Computed values

* Sr3IO7 (Cm): r²SCAN volume 15 Å3/atom
* Mn2InGa (P4/mmm, tetragonal): HSE06 (remark: doubtful) volume 18 Å3/atom
* Fe3Ir (Immm): r²SCAN volume 13 Å3/atom
* C14 ScOs2: PBE volume 17 Å3/atom